DFT results

r2SCAN gives SrPa<sub>2</sub>Pt<sub>3</sub>P<sub>3</sub> in P-6m2 a spin polarization of the current (negative for minority spin) of 0.0 %, a minimum plasma energy ħω_p over all directions of 1.32 eV, an ω<sub>p</sub> (maximum over directions) of 1.34 eV, a resistivity–MFP product of 41.9 10⁻¹⁶ Ω m², a (ρλ)_min (best transport axis) of 40.4 10⁻¹⁶ Ω m² and a ρ × λ (worst-case axis) of 42.6 10⁻¹⁶ Ω m². r2SCAN gives Y<sub>7</sub>Pt<sub>3</sub> in P6<sub>3</sub>mc a spin polarization of the current (negative for minority spin) of 14 %, a minimum plasma energy ħω_p over all directions of 1.25 eV, an ω<sub>p</sub> (maximum over directions) of 1.26 eV, a resistivity–MFP product of 40.6 10⁻¹⁶ Ω m², a (ρλ)_min (best transport axis) of 40.1 10⁻¹⁶ Ω m² and a ρ × λ (worst-case axis) of 40.8 10⁻¹⁶ Ω m². r2SCAN predicts that NiB in Cmcm has a spin polarization of the current (negative for minority spin) of 0.0 %. r2SCAN gives L12 FePt<sub>3</sub> a spin polarization of the current (negative for minority spin) of 0.0 %, a minimum plasma energy ħω_p over all directions of 4.21 eV, an ω<sub>p</sub> (maximum over directions) of 4.21 eV, a resistivity–MFP product of 11.0 10⁻¹⁶ Ω m², a (ρλ)_min (best transport axis) of 11.0 10⁻¹⁶ Ω m² and a ρ × λ (worst-case axis) of 11.0 10⁻¹⁶ Ω m². r2SCAN predicts that Ta<sub>3</sub>Ni<sub>5</sub>P<sub>4</sub> in Pm has a spin polarization of the current (negative for minority spin) of 0.0 %, a minimum plasma energy ħω_p over all directions of 2.23 eV, an ω<sub>p</sub> (maximum over directions) of 2.56 eV, a resistivity–MFP product of 20.1 10⁻¹⁶ Ω m², a (ρλ)_min (best transport axis) of 17.3 10⁻¹⁶ Ω m² and a ρ × λ (worst-case axis) of 22.7 10⁻¹⁶ Ω m². r2SCAN predicts that KCuO<sub>3</sub> in Pm-3m has a spin polarization of the current (negative for minority spin) of 7 %, a minimum plasma energy ħω_p over all directions of 4.39 eV, an ω<sub>p</sub> (maximum over directions) of 4.39 eV, a resistivity–MFP product of 9.6 10⁻¹⁶ Ω m², a (ρλ)_min (best transport axis) of 9.6 10⁻¹⁶ Ω m² and a ρ × λ (worst-case axis) of 9.6 10⁻¹⁶ Ω m². r2SCAN gives Ba3Ni4P4H2 in I4/mmm a spin polarization of the current (negative for minority spin) of 0.0 %, a minimum plasma energy ħω_p over all directions of 0.73 eV, an ω<sub>p</sub> (maximum over directions) of 4.87 eV, a resistivity–MFP product of 14.5 10⁻¹⁶ Ω m², a (ρλ)_min (best transport axis) of 9.9 10⁻¹⁶ Ω m² and a ρ × λ (worst-case axis) of 199.1 10⁻¹⁶ Ω m². r2SCAN gives VRhGe in Pnma a spin polarization of the current (negative for minority spin) of 0.0 %, a minimum plasma energy ħω_p over all directions of 1.41 eV, an ω<sub>p</sub> (maximum over directions) of 2.50 eV, a resistivity–MFP product of 21.2 10⁻¹⁶ Ω m², a (ρλ)_min (best transport axis) of 15.3 10⁻¹⁶ Ω m² and a ρ × λ (worst-case axis) of 42.9 10⁻¹⁶ Ω m². r2SCAN predicts that TiTaSe4 in P2/m has a spin polarization of the current (negative for minority spin) of 0.0 %, a minimum plasma energy ħω_p over all directions of 1.26 eV, an ω<sub>p</sub> (maximum over directions) of 4.44 eV, a resistivity–MFP product of 21.3 10⁻¹⁶ Ω m², a (ρλ)_min (best transport axis) of 13.7 10⁻¹⁶ Ω m² and a ρ × λ (worst-case axis) of 160.4 10⁻¹⁶ Ω m². r2SCAN+rVV10 predicts that Sc2NbCrC3 in Cmcm has a spin polarization of the current (negative for minority spin) of 0.0 %, a √⟨v_F²⟩ of 3.03 10⁵ m/s, a minimum plasma energy ħω_p over all directions of 2.28 eV, a resistivity–MFP product of 24.8 10⁻¹⁶ Ω m², a (ρλ)_min (best transport axis) of 18.4 10⁻¹⁶ Ω m² and a ρ × λ (worst-case axis) of 35.2 10⁻¹⁶ Ω m². PBE gives Ir<sub>2</sub>BeGa in Fm-3m a spin polarization of the current (negative for minority spin) of 0.0 %. r2SCAN predicts that LuB<sub>12</sub> in Fm-3m has a spin polarization of the current (negative for minority spin) of 0.0 %, a minimum plasma energy ħω_p over all directions of 5.42 eV, an ω<sub>p</sub> (maximum over directions) of 5.42 eV, a resistivity–MFP product of 18.3 10⁻¹⁶ Ω m², a (ρλ)_min (best transport axis) of 18.3 10⁻¹⁶ Ω m² and a ρ × λ (worst-case axis) of 18.3 10⁻¹⁶ Ω m². r2SCAN+rVV10 gives SrInGe in Pnma a spin polarization of the current (negative for minority spin) of 0.0 %, a √⟨v_F²⟩ of 7.51 10⁵ m/s, a minimum plasma energy ħω_p over all directions of 2.29 eV, a resistivity–MFP product of 28.7 10⁻¹⁶ Ω m², a (ρλ)_min (best transport axis) of 14.8 10⁻¹⁶ Ω m² and a ρ × λ (worst-case axis) of 64.3 10⁻¹⁶ Ω m². r2SCAN+rVV10 predicts that Cu<sub>2</sub>Al<sub>3</sub> in P-3m1 has a spin polarization of the current (negative for minority spin) of 0.0 %, a √⟨v_F²⟩ of 10.66 10⁵ m/s, a minimum plasma energy ħω_p over all directions of 5.79 eV, a resistivity–MFP product of 14.0 10⁻¹⁶ Ω m², a (ρλ)_min (best transport axis) of 13.3 10⁻¹⁶ Ω m² and a ρ × λ (worst-case axis) of 15.5 10⁻¹⁶ Ω m². r2SCAN predicts that Zr<sub>5</sub>Si<sub>3</sub> in I4/mcm has a spin polarization of the current (negative for minority spin) of 0.0 %, a minimum plasma energy ħω_p over all directions of 1.94 eV, an ω<sub>p</sub> (maximum over directions) of 3.57 eV, a resistivity–MFP product of 24.3 10⁻¹⁶ Ω m², a (ρλ)_min (best transport axis) of 14.2 10⁻¹⁶ Ω m² and a ρ × λ (worst-case axis) of 37.5 10⁻¹⁶ Ω m². r2SCAN gives V-phase Sc<sub>2</sub>AlSi<sub>2</sub> a spin polarization of the current (negative for minority spin) of 0.0 %, a minimum plasma energy ħω_p over all directions of 3.28 eV, an ω<sub>p</sub> (maximum over directions) of 3.39 eV, a resistivity–MFP product of 22.4 10⁻¹⁶ Ω m², a (ρλ)_min (best transport axis) of 20.7 10⁻¹⁶ Ω m² and a ρ × λ (worst-case axis) of 23.4 10⁻¹⁶ Ω m². r2SCAN gives RbY<sub>3</sub>Zn<sub>4</sub>Te<sub>2</sub> in R3m a spin polarization of the current (negative for minority spin) of 0.0 %, a minimum plasma energy ħω_p over all directions of 0.17 eV, an ω<sub>p</sub> (maximum over directions) of 2.66 eV, a resistivity–MFP product of 45.7 10⁻¹⁶ Ω m², a (ρλ)_min (best transport axis) of 30.6 10⁻¹⁶ Ω m² and a √⟨v_F²⟩ of 3.70 10⁵ m/s. r2SCAN+D4 predicts that RhGa3 in Cmcm has a spin polarization of the current (negative for minority spin) of 0.0 %, a √⟨v_F²⟩ of 6.18 10⁵ m/s, a minimum plasma energy ħω_p over all directions of 4.16 eV, a maximum plasma frequency of 4.68 eV, a resistivity–MFP product of 17.0 10⁻¹⁶ Ω m² and a (ρλ)_min (best transport axis) of 16.3 10⁻¹⁶ Ω m². r2SCAN gives Rh3In2S2 in R-3m a spin polarization of the current (negative for minority spin) of 0.0 %. PBEsol gives CsPd<sub>5</sub>PbS<sub>2</sub> in P4/mmm a spin polarization of the current (negative for minority spin) of 0.0 % and a difference between the maximum and minimum plasma frequencies of 2.56 eV. r2SCAN+rVV10 predicts that Zr<sub>2</sub>P<sub>3</sub>Se in P4mm has a spin polarization of the current (negative for minority spin) of 0.0 %, a √⟨v_F²⟩ of 9.37 10⁵ m/s, a minimum plasma energy ħω_p over all directions of 1.37 eV, a resistivity–MFP product of 21.6 10⁻¹⁶ Ω m², a (ρλ)_min (best transport axis) of 15.0 10⁻¹⁶ Ω m² and a ρ × λ (worst-case axis) of 187.6 10⁻¹⁶ Ω m². r2SCAN+rVV10 gives La<sub>3</sub>Ge<sub>3</sub>Br<sub>2</sub> in C2/m a spin polarization of the current (negative for minority spin) of 0.0 %, a √⟨v_F²⟩ of 3.54 10⁵ m/s, a minimum plasma energy ħω_p over all directions of 0.73 eV, a resistivity–MFP product of 55.4 10⁻¹⁶ Ω m², a (ρλ)_min (best transport axis) of 25.1 10⁻¹⁶ Ω m² and a ρ × λ (worst-case axis) of 255.4 10⁻¹⁶ Ω m². r2SCAN gives NiBi2 in C2/m a spin polarization of the current (negative for minority spin) of 0.0 %, a minimum plasma energy ħω_p over all directions of 3.27 eV, an ω<sub>p</sub> (maximum over directions) of 4.74 eV, a resistivity–MFP product of 18.2 10⁻¹⁶ Ω m², a (ρλ)_min (best transport axis) of 12.9 10⁻¹⁶ Ω m² and a ρ × λ (worst-case axis) of 27.7 10⁻¹⁶ Ω m². PBE gives LiNiGa<sub>2</sub> in Fm-3m a spin polarization of the current (negative for minority spin) of 0.0 %.